Computed values

r²SCAN predicts that ThV₂O₇·2H₂O in P1̄ has a high-frequency dielectric constant of 3.63, an ionic dielectric constant of 7.47, a refractive index n of 1.91, a birefringence δ of 0.100, a below-bandgap Fresnel reflectance of 0.097 and an electronic polarisability of 21.1 Å³ per formula unit.